{"formula": "S2 Sc3", "sg": "R-3m, No. 166", "xc": "PET-OMat-S (machine-learned potential)", "cell volume (hexagonal axes, Z = 3) [Å³]": 294.8, "volume per atom [Å³]": 19.65}
{"formula": "In2AlPSb2", "sg": "Imm2", "xc": "PBEsol", "cell volume (12 atoms) [Å³]": 352.2}
{"formula": "F5 K1 Lu1 Na1", "sg": "P-1, No. 2", "xc": "r2SCAN+rVV10", "cell volume [Å³]": 233.4, "number of atoms in the cell": 16}
{"formula": "BaSrCa4P4", "sg": "C2/m", "xc": "PBEsol", "remark": "doubtful: it relaxed to a cell whose proportions differ from the given one's by over 8%", "cell volume [Å³]": 577.0, "number of atoms in the cell": 20}
{"formula": "As2 Fr2 Zr1", "sg": "Ibam, No. 72", "xc": "r2SCAN+rVV10", "cell volume [Å³]": 818.0, "number of formula units Z": 4}
{"formula": "La4In2C", "sg": "I41/amd", "xc": "r²SCAN", "cell volume [Å³]": 813.7, "number of atoms in the cell": 28}
{"formula": "Ba4 Ge1 Mg4 Pb3", "sg": "I4mm, No. 107", "xc": "HSE06", "cell volume (24 atoms) [Å³]": 790.3}
{"formula": "BiFeO₃ (bismuth iron oxide)", "sg": "Pcca, No. 54", "xc": "HSE06", "cell volume [Å³]": 288.6, "number of atoms in the cell": 20}
{"formula": "Hg1 Pb6 S1 Te6", "sg": "R3m, No. 160", "xc": "HISS+SOC", "remark": "doubtful: this method may have relaxed the cell to another structure than the given one", "cell volume (hexagonal axes) [Å³]": 1393, "number of atoms in the cell": 42}
{"formula": "ThCuPO", "sg": "P4/nmm", "xc": "SevenNet-l3i5 (machine-learned potential)", "cell volume [Å³]": 126.5, "number of atoms in the cell": 8}
{"formula": "Ba2UCoO6", "sg": "Fm-3m", "xc": "PBEsol", "cell volume (Z = 4) [Å³]": 565.4, "volume per atom [Å³]": 14.13}
{"formula": "Ir8PdZnB6", "sg": "Pmmm", "xc": "r²SCAN", "cell volume (Z = 1) [Å³]": 185.4, "volume per atom [Å³]": 11.59}
{"formula": "Hg1 Na4 P2", "sg": "R-3m, No. 166", "xc": "optB86b-vdW", "cell volume (hexagonal axes) [Å³]": 547.3, "number of formula units Z": 3}
{"formula": "K4 Ni7 Si2", "sg": "R-3m, No. 166", "xc": "PBE", "cell volume (hexagonal axes) [Å³]": 740.2, "number of atoms in the cell": 39, "volume per atom [Å³]": 18.98}
{"formula": "LiFe2Pd3Al6", "sg": "P-3m1", "xc": "LDA", "cell volume [Å³]": 151.7, "number of atoms in the cell": 12}
{"formula": "O8 Si1 Sn2 Zr1", "sg": "Cm, No. 8", "xc": "PBE", "cell volume (Z = 2) [Å³]": 649.5}
{"formula": "Eu1 F8 Li2 Y1", "sg": "I-4, No. 82", "xc": "r²SCAN", "cell volume (Z = 2) [Å³]": 292.6}
{"formula": "Ce2 Cl5 N2", "sg": "Cmmm, No. 65", "xc": "r²SCAN", "cell volume [Å³]": 484.4, "number of formula units Z": 2}
{"formula": "In1 Ni1 Se8 Ti4", "sg": "F-43m, No. 216", "xc": "r²SCAN", "remark": "doubtful", "cell volume [Å³]": 1220, "number of formula units Z": 4}
{"formula": "L21 TiAlCo₂", "xc": "PBE", "cell volume (Z = 4) [Å³]": 198.1}
{"formula": "C40 vanadium disilicide", "sg": "P6₂22, No. 180", "xc": "r²SCAN", "cell volume [Å³]": 112.5, "number of atoms in the cell": 9, "volume per atom [Å³]": 12.51}
{"formula": "F5 Rb1 Ti1", "sg": "R-3c, No. 167", "xc": "r2SCAN+U", "cell volume (hexagonal axes) [Å³]": 695.5, "number of formula units Z": 6}
{"formula": "As4 Ga1 In4 N1", "sg": "Imm2, No. 44", "xc": "PET-OMat-S (machine-learned potential)", "cell volume [Å³]": 504.8, "number of atoms in the cell": 20}
{"formula": "Hf5Ti3Zn2", "sg": "Amm2", "xc": "r²SCAN", "cell volume (20 atoms) [Å³]": 383.5}
{"formula": "calcite-type GaBO3", "sg": "R-3c", "xc": "LDA", "cell volume (hexagonal axes) [Å³]": 251.8, "number of formula units Z": 6}
{"formula": "PdAs₂O₆ (palladium(II) metaarsenate)", "sg": "P-31m, No. 162", "xc": "PBEsol", "cell volume [Å³]": 94.68, "number of atoms in the cell": 9, "volume per atom [Å³]": 10.52}
{"formula": "TaN", "sg": "I41md", "xc": "rSCAN", "cell volume [Å³]": 86.30, "number of atoms in the cell": 8}
{"formula": "In1 P1 Ti2", "sg": "P-6m2, No. 187", "xc": "r²SCAN", "cell volume (Z = 1) [Å³]": 73.64}
{"formula": "Ti4Ta2Al3C3", "sg": "C2/c", "xc": "r²SCAN", "cell volume (Z = 4) [Å³]": 669.6}
{"formula": "O3 Pt2 Rb1", "sg": "R-3m, No. 166", "xc": "r²SCAN", "cell volume (hexagonal axes) [Å³]": 628.2, "number of atoms in the cell": 36}
{"formula": "Li", "sg": "Im-3m", "xc": "LDA", "cell volume [Å³]": 38.41, "number of atoms in the cell": 2}
{"formula": "Ag2 Cd1 Ge1 S2 Te2", "sg": "C2, No. 5", "xc": "HSE06", "cell volume [Å³]": 438.2, "number of atoms in the cell": 16}